In$_{2}$GaP$_{3}$ (P3m1) by GGA-PBEsol -> unit cell volume (Z = 1) 141.7 Å³, volume per atom 23.61 Å³
RhTeI (C2/m) by r2SCAN+D3 -> volume of the unit cell 334.4 Å³, number of atoms in the cell 12, volume per atom 27.87 Å³